Computed values

At the r2SCAN+rVV10 with HSE06 band edges level, PtSn2 (111) [Fm-3m]/Li3As (0001) [P6_3/mmc] (remark: this method failed a lab check: a barrier's change between two metals on one substrate) shows an electron barrier height of -0.36 eV and a hole barrier height of 1.44 eV.

According to r2SCAN+rVV10 with HSE06 band edges, P63/mmc Co(10-11) on Imma MgB7(011) (remark: this method failed a lab check: a barrier's change between two metals on one substrate) has an electron barrier height of 1.17 eV and a hole barrier height of 0.98 eV.

At the r2SCAN with HSE06 band edges level, Al deposited on Si (110) shows an electron barrier height of 0.59 eV and a hole barrier height of 0.53 eV. In experiments on Al on Si, the Schottky barrier for electrons is 0.7 eV (film, n-type epitaxial layer, 0.4 ohm cm, Richardson constant 120 A/cm2/K2, forward I-V) and the Schottky barrier for holes is 0.58 eV (p-type).

At the r2SCAN with HSE06 band edges level, NiSi2 on InAlAs2(110) (remark: this method failed a lab check: a barrier's change between two contacts on one III–V crystal; this method failed a lab check: a barrier's change between two nitrides or other such compounds on Si or Ge) shows an electron barrier height of 0.61 eV and a hole barrier height of 0.75 eV.

At the r2SCAN+rVV10 with HSE06 band edges level, Ir (111) on a BaWO4 (101) (scheelite structure) substrate shows an electron barrier height of 3.20 eV.

At the r2SCAN+rVV10 with HSE06 band edges level, Ag (001) on a BaSO4 (001) (baryte structure) substrate shows an electron barrier height of 3.79 eV.

According to r2SCAN with HSE06 band edges, Ni3Si on Si(001), with segregated B (remark: this method failed its lab check) has an electron barrier height of 0.57 eV and a hole barrier height of 0.55 eV.

According to r2SCAN with HSE06 band edges, HfB2 deposited on InP (001) (remark: this method failed a lab check: a barrier's change between two contacts on one III–V crystal; this method failed a lab check: a barrier's change between two nitrides or other such compounds on Si or Ge) has an electron barrier height of 0.31 eV and a hole barrier height of 1.03 eV.

According to r2SCAN with HSE06 band edges, WSi2 deposited on Si (111), with interfacial Ga (remark: this method failed its lab check) has an electron barrier height of 0.65 eV and a hole barrier height of 0.47 eV.

At the r2SCAN with HSE06 band edges level, Er deposited on AlGaSb2 (001) (remark: this method failed a lab check: a barrier's change between two contacts on one III–V crystal; this method failed a lab check: a barrier's change between two nitrides or other such compounds on Si or Ge; 4f levels left out) shows an electron barrier height of 0.00780 eV and a hole barrier height of 0.840 eV.

At the r2SCAN+rVV10 with HSE06 band edges level, C (0001) [P6_3/mmc]/Y2SiO5 (20-1) [C2/c] (remark: this method failed a lab check: a barrier's change between two metals on one substrate) shows an electron barrier height of 3.72 eV and a hole barrier height of 2.84 eV.

At the r2SCAN with hybrid band edges level, a-Ta0.8Zr0.2O2.4 in contact with Si (remark: a learned potential made the glass; this method failed its lab check) shows a conduction band offset (Ta0.8Zr0.2O2.4 relative to Si) of 0.73 eV and a valence band offset (hole barrier) of 3.716 eV.

According to r2SCAN+rVV10 with HSE06 band edges, Al (100) [Fm-3m]/BaTiO3 (100) [P4mm] (remark: this method failed a lab check: a barrier's change between two metals on one substrate) has an electron barrier height of 0.170 eV and a hole barrier height of 3.11 eV.

At the r2SCAN+rVV10 with HSE06 band edges level, NbRu (110) [P4/mmm]/InPO4 (010) [Cmcm] (remark: this method failed a lab check: a barrier's change between two metals on one substrate) shows an electron barrier height of 2.00 eV and a hole barrier height of 2.52 eV.

According to r2SCAN+rVV10 with HSE06 band edges, HoRh (110) [Pm-3m]/RbCl (100) [Fm-3m], fit 2 (remark: this method failed a lab check: a barrier's change between two metals on one substrate; 4f levels left out) has an electron barrier height of 1.02 eV and a hole barrier height of 5.27 eV.

At the r2SCAN with HSE06 band edges level, CoGa3 deposited on InP (001) (remark: this method failed its lab check) shows an electron barrier height of 0.19 eV and a hole barrier height of 1.15 eV.

According to r2SCAN+rVV10 with HSE06 band edges, P-31m Ta2N(10-10) on P42/mnm SnO2(100), fit 2 (remark: this method failed a lab check: a barrier's change between two metals on one substrate) has an electron barrier height of -0.447 eV and a hole barrier height of 3.30 eV.

At the HSE06 level, Se substituting for Si at the Al(001)/Si(001) interface (1.69×10¹⁴ per cm²) (remark: an idealized interface; the same calculation in r2SCAN failed its lab check) shows a barrier height for electrons (Φ_B,n) of 0.42 eV and a Schottky barrier height for holes of 0.73 eV.

According to r2SCAN+rVV10 with HSE06 band edges, Pd2Si (0001) [P-62m]/MoS2 (0001) [R3m] (remark: this method failed a lab check: a barrier's change between two metals on one substrate) has an electron barrier height of 0.45 eV and a hole barrier height of 0.96 eV.

According to r2SCAN with HSE06 band edges, PtSn on Si(001) (remark: this method failed its lab check) has an electron barrier height of 0.74 eV and a hole barrier height of 0.38 eV.

At the r2SCAN+rVV10 with HSE06 band edges level, YMg (110) [Pm-3m]/Ca2Nb2O7 (110) [Fd-3m] (remark: this method failed a lab check: a barrier's change between two metals on one substrate) shows an electron barrier height of 0.695 eV and a hole barrier height of 2.23 eV.

According to r2SCAN+rVV10 with HSE06 band edges, P4/mmm FePt(101) on C2/c Lu2SiO5(11-1) (remark: this method failed a lab check: a barrier's change between two metals on one substrate) has an electron barrier height of 2.81 eV and a hole barrier height of 3.70 eV.

According to r2SCAN+rVV10 with HSE06 band edges, Pm-3m Ba3SnO(111) on P63/mmc MoTe2(0001) (remark: this method failed a lab check: a barrier's change between two metals on one substrate) has an electron barrier height of 0.25 eV and a hole barrier height of 0.96 eV.

At the r2SCAN+rVV10 with HSE06 band edges level, Fm-3m NbN(100) on Fm-3m KCl(100) (remark: this method failed a lab check: a barrier's change between two metals on one substrate) shows an electron barrier height of 1.24 eV and a hole barrier height of 5.36 eV.